At the r2SCAN meta-GGA level, CuAu-ordered copper aluminum diselenide shows a conventional cell volume of 86.28 Å³, a number of atoms in the cell of 4 and a volume per atom of 21.57 Å³.

At the r2SCAN+rVV10 level, monoclinic Ca5MgP4 (#11) shows a cell volume V (Z = 2) of 487.0 Å³.

At the MACE-MPA-0 (machine-learned potential) level, tetragonal TiPtCuZn (#119) shows a cell volume of 116.3 Å³ and a number of formula units Z of 2.

At the PET-OMat-S (machine-learned potential) level, R8 germanium shows a unit cell volume (hexagonal axes, 24 atoms) of 520.3 Å³.

At the PET-OMat-S (machine-learned potential) level, orthorhombic CsPrCdSe3 (#63) shows a unit cell volume (Z = 4) of 837.8 Å³ and a volume per atom of 34.91 Å³.

At the PET-MAD-S 1.6 (machine-learned potential) level, Al2W5 (R-3m) shows a conventional cell volume (hexagonal axes, 21 atoms) of 327.2 Å³ and a volume per atom of 15.58 Å³.

According to PET-OMat-S (machine-learned potential), orthorhombic GeSi3 (#59) has a volume of the unit cell of 169.0 Å³, a number of formula units Z of 2 and a volume per atom of 21.13 Å³.

At the GGA-PBEsol level, monoclinic La4YON4 (#12) shows a volume of the conventional unit cell of 340.2 Å³ and a number of atoms in the cell of 20.

At the r2SCAN meta-GGA level, tetragonal Mn6NiPdN2 (#123) shows a cell volume of 121.4 Å³, a number of formula units Z of 1 and a volume per atom of 12.14 Å³.

According to r2SCAN meta-GGA, La2RhSn4 (Amm2) has a cell volume (Z = 2) of 379.3 Å³.

At the rev-vdW-DF2 level, orthorhombic BaLuAuSe3 (#63) shows a unit cell volume (Z = 4) of 620.9 Å³.

According to PET-OMat-S (machine-learned potential), tetragonal MgBe2ZnSe4 (#111) has a unit cell volume of 168.9 Å³ and a number of atoms in the cell of 8.